Hg2Cd2S3Se (space group P3m1) | PET-OMat-S (machine-learned potential) | conventional cell volume 220.1 Å³ | number of formula units Z 1
δ-Ni₂Al₃ | DFT-LDA | conventional cell volume (5 atoms) 64.79 Å³
Rb₂HfF₆ (space group P3̄m1) | GGA-PBEsol | conventional cell volume (Z = 1) 154.6 Å³
V₃Al₃BiSb₂ (space group C2) | DFT-LDA | conventional cell volume (Z = 2) 299.1 Å³
ScNbCo₂Sb₂ (space group R3m) | DFT-LDA | conventional cell volume (hexagonal axes, Z = 3) 307.1 Å³ | volume per atom 17.06 Å³
NiInBi (space group F4̄3m) | r²SCAN | conventional cell volume 259.8 Å³ | number of formula units Z 4 | volume per atom 21.65 Å³
FeB4 (space group Immm) | r²SCAN | conventional cell volume 72.10 Å³ | number of atoms in the cell 10
HfRuPdGa (space group I4̄m2) | PET-OMat-S (machine-learned potential) | conventional cell volume 127.1 Å³ | number of formula units Z 2